First-principles data

| formula | space group | system | method | result |
|---|---|---|---|---|
| PtAu2Zn4 | Cmmm | - | r2SCAN meta-GGA | unscreened plasma energy of the conduction electrons 6.71 eV; smallest principal value of unscreened ħω_p 6.60 eV; first (lowest) plasmon energy 12.09 eV; LSPR quality factor −ε′/ε″ (λ = 633 nm) 1.2; α_s (opaque sample) 25 %; daylight transmittance of a 10 nm film 35 % |
| Cs₃Sc₂ThTe₆ | C2/m | - | r2SCAN+rVV10 | EFG tensor eigenvalue V_zz for Sc -0.39 ×10²¹ V/m²; η_Q(Sc) 0.25; Sc quadrupolar coupling constant C_Q (absolute value) 2.09 MHz; position of the highest-frequency peak in the scandium NQR spectrum 0.445 MHz; EFG tensor eigenvalue V_zz for Th 3.90 ×10²¹ V/m²; η_Q(Th) 0.27 |
| Ac₃O₄I | P4/mmm | - | r2SCAN meta-GGA | u_rms,∥c(Ac, 298 K) 0.086 angstrom; Ac RMS displacement ⊥ c at 298 K 0.075 angstrom; u_rms,∥c(O, 298 K) 0.110 angstrom; O RMS displacement ⊥ c at 298 K 0.086 angstrom; u_rms,∥c(I, 298 K) 0.136 angstrom; I RMS displacement ⊥ c at 298 K 0.149 angstrom |
| Y₆Bi₅Te₇ | C222 | (001) surface | r2SCAN+rVV10 | work function Φ 5.2 eV |
| Ca₂Pt₄Ga₃Sn | P4̄m2 | - | r2SCAN meta-GGA | n(Sn 5s) per atom summed over filled states 1.3; occupied Sn 5s band centre relative to E_F -8.03 eV; n(Sn 5p) per atom summed over filled states 2.8; occupied Sn 5p band centre relative to E_F -3.88 eV |
| RbAcTa₂O₇ | P4/mmm | - | r2SCAN meta-GGA | Ta–O nearest-neighbor distance 1.78 angstrom; Ac–O nearest-neighbor distance 2.75 angstrom; Rb–O nearest-neighbor distance 3.15 angstrom |
| CuIn₃Se₅ | P1 | - | r2SCAN and r2SCAN+rVV10 | highest polar longitudinal optical phonon frequency 241 1/cm |
| InBiSi₂O₇ | C2 | - | r2SCAN meta-GGA | calculated E_gap 3.8 eV |